Formula; Symmetry; Theory; Result
BaMg2Sn2O7; I4/mmm, No. 139; r2SCAN; "electric field gradient (EFG) V_zz at barium nuclei -4.56 ×10²¹ V/m²; (V_xx − V_yy)/V_zz at the Ba site 0.00; magnitude of e²qQ/h at the Ba site 26.0 MHz; highest-frequency Ba NQR line 13.0 MHz; electric field gradient (EFG) V_zz at magnesium nuclei 0.81 ×10²¹ V/m²; (V_xx − V_yy)/V_zz at the Mg site 0.00"
TiV5C4; C2/m, No. 12; r2SCAN; "electric field gradient (EFG) V_zz at titanium nuclei -1.34 ×10²¹ V/m²; (V_xx − V_yy)/V_zz at the Ti site 0.69; magnitude of e²qQ/h at the Ti site 7.99 MHz; highest-frequency Ti NQR line 1.63 MHz"